Computed values

Tl2CdPuSe4 [P2/m] by r2SCAN+rVV10 => effective electron mass at 11° to the a direction 3.0 m_0, electron effective mass along b 7.2 m_0, conduction-band effective mass at 11° from the normal to the (001) plane 10 m_0
orthorhombic VNiSi(100) [Pnma], t$_{film}$ = 11.8 Å by DFT (PBEsol) => workfunction 4.86 eV
FeO3Tl [R-3] by r2SCAN meta-GGA (remark: doubtful: two programs disagree under PBEsol) => extinction coefficient k at 193 nm 1.598
monoclinic BaTiO$_3$ (barium titanate) [C2/c] by r2SCAN meta-GGA => mean on-site force constant Φ$_{ii}$ of Ba 111 N/m, mean on-site force constant Φ$_{ii}$ of Ti 429 N/m, mean on-site force constant Φ$_{ii}$ of O 182 N/m
monoclinic LaSeO$_3$Cl [P2$_1$/m] by r2SCAN+D3(BJ)-ATM => computed E$_{gap}$ 5.15 eV
orthorhombic MnCoB$_2$ [Pmc2$_1$], pressure: 8 GPa by DFT-LDA => computed E$_{gap}$ 0.00 eV
Fe5O8 [Cmc21] by r2SCAN meta-GGA => formation energy per atom -1.57 eV atom⁻¹
tetragonal Pd$_4$AuHgAs [P4/mmm] by r2SCAN meta-GGA => ħω_p 4.16 eV, r.m.s. Fermi speed 7.17 ×10⁵ m/s, ρ$_{0λ}$ product 21.6 ×10⁻¹⁶ Ω m², smallest intraband plasma frequency 3.98 eV, largest principal plasma frequency 4.51 eV, ρλ along the most favorable axis 17.0 ×10⁻¹⁶ Ω m²
orthorhombic Ca$_2$AgBiS$_4$ [Fmm2], H$_\text{i}$ defect, growth conditions giving the lowest defect formation energy by r2SCAN with HSE06 band edges => E$_{form}$ at the VBM (q = +1) 0.44 eV, E$_{form}$ at the VBM (q = 0) 1.75 eV, E$_{form}$ at the VBM (q = -1) 3.08 eV
chalcopyrite zinc tin phosphide [I$\bar{4}$2d] by strained cells' levels (r2SCAN, without spin-orbit coupling) => hole deformation potential 1.7 eV
tetragonal K$_2$YScTe$_8$ [P422] by PET-OMat-S (machine-learned potential) => K$_0$ 27 GPa
hexagonal YbMg$_2$ [P6$_3$/mmc] by r2SCAN meta-GGA => relative increase in electrical resistivity with temperature at 300 K 0.36 % per K, ρ(77 K) 2.2 μΩ·cm, current-weighted MFP at 300 K 13 nm, Drude momentum relaxation time at 300 K 28 fs, κ$_{el}$ at 300 K from the Wiedemann–Franz relation 57 W/mK, ħω_p 3.7 eV
orthorhombic CaAg$_2$GeS$_4$ [I222] by DFT-LDA => frequency of the lowest Γ-point optical mode (negative values denote imaginary frequencies) 47.25 cm^-1
SrMgGa3 [I-4m2], on the lattice of SrMgAl3 by HSE12 => frequency of the lowest Γ-point optical mode (negative values denote imaginary frequencies) 87.73 cm^-1
half-Heusler ScPdBi by r2SCAN meta-GGA => K$_0$ 96 GPa
monoclinic HfNb [P2$_1$/m] by HSE06 hybrid DFT => frequency of the lowest Γ-point optical mode (negative values denote imaginary frequencies) 45.24 cm^-1